Computed values

* Cl8 Li1 Np1 Sn2 (P$\bar{1}$): r²SCAN+U formation energy -1.7 eV per atom
* Li4 Pa3 Pu1 S8 (R$\bar{3}$m): DFT (r2SCAN) formation energy -1.8 eV per atom
* As10 Cs3 Ga13 (R$\bar{3}$), spin polarization neglected: r²SCAN+rVV10 formation energy -0.4 eV per atom
* Ag2 Ca2 F7 (C2/m): DFT (r2SCAN) formation energy -2.8 eV per atom